Simulation summary

According to r²SCAN, ZrNaCs₂OF₅ (space group No. 107) has a V_zz at the Cs nucleus of -4.66 ×10²¹ V/m², an EFG asymmetry (Cs) of 0.95, an absolute value of eQV_zz/h at the cesium nucleus of 0.387 MHz, a maximum cesium nuclear quadrupole resonance (NQR) frequency of 0.075 MHz, a V_zz at the Na nucleus of -0.67 ×10²¹ V/m² and an EFG asymmetry (Na) of 0.00.
At the LDA level, Mo5GeB2 (space group I4/mcm) shows an average volume per atom of 12.4 Å3/atom.
At the r²SCAN level, GaMg₇ (space group No. 187) shows a bare plasma frequency ω_pl of 5.85 eV, an rms electron group velocity at E_F of 8.88 ×10⁵ m/s, a ρ_0λ product of 13.4 ×10⁻¹⁶ Ω m², a lowest free-carrier plasma energy of 5.80 eV, a max. plasma freq. of 5.95 eV and a resistivity–mean free path product along the best axis of 13.1 ×10⁻¹⁶ Ω m².
At the r2SCAN+rVV10 with HSE06 band edges level, a La substitutional on Ca (LaCa) in BiCa₂F (space group No. 14) (Wyckoff 4e, fractional coordinates (0.36, 0.51, 0.22), defect formation energy minimized over allowed chemical potentials) shows an E_form at the VBM (q = +1) of -0.52 eV, an E_form at the VBM (q = -1) of 2.49 eV and an E_form at the VBM (q = -2) of 4.42 eV.
At the r²SCAN level, Fe₂TaY (space group No. 123) shows an average interband ε₂ between 800 and 2500 nm of 32.
According to r2SCAN with HSE06 band edges, the O vacancy (VO) in MgNa₂Si₅O₁₂ (space group No. 13) (on the 4g position, fractional coordinates 0.32, 0.02, 0.62) has an E(0/2+) - E_VBM of 3.75 eV, an E_CBM - E(0/2+) of 3.26 eV, an acceptor ionization energy (1−/0) of 6.17 eV, an E_CBM - E(1−/0) of 0.83 eV, an E(2−/1−) - E_VBM of 6.61 eV and an E_CBM - E(2−/1−) of 0.39 eV.
According to HSE06, the (101) surface of MnAl2Te4 (space group I-42m) (ending in Te over Al, from the bulk band edges) has an E_vac − E_VBM of 6.08 eV.
According to r2SCAN+U and HSE06, Sr2PbO4-type Mn₂GeO₄ has a high-frequency dielectric constant ε_∞ of 4.16, an ionic contribution to the dielectric constant of 10.7, a refr. index of 2.04, an optical birefringence of 0.032, a sub-bandgap reflectance of 0.117 and an electronic dipole polarizability of 8.85 Å³ per formula unit. When Mn2GeO4 (Pbam) is measured, the refractive index is 2.04 (high-pressure form, orthorhombic, mean index).
At the HSE06 level, the (010) facet of CuScSrTe₃ (space group No. 11) (6.3-Å-thick slab) shows a theoretical energy gap of 1.26 eV.
According to PBEsol, P substituting for S (site 1 of 2) in Cd2SSe (space group P-1) (1 in 9) has a cell length a of 3.894 Å, a b-axis lattice constant of 7.826 Å, a c lattice constant of 8.742 Å, a mean distance between the dopant and its 6 nearest neighbours of 2.685 Å and a relative change in mean atomic volume of 0.244 %.
At the HSE06 + SOC level, holes in Nb3S5 (space group P1) shows a Seebeck coefficient (1e+18 cm⁻³ doping, 300 K) of 12 uV/K, a Seebeck coefficient (1e+19 cm⁻³ doping, 300 K) of 29 uV/K, a Seebeck coefficient (1e+20 cm⁻³ doping, 300 K) of 79 uV/K and a Seebeck coefficient (1e+21 cm⁻³ doping, 300 K) of 23 uV/K.
At the r²SCAN level, RuHfBa₂O₆ (space group No. 225) shows a local magnetic moment on Ru of 1.13 μ_B and a local magnetic moment on O of 0.09 μ_B.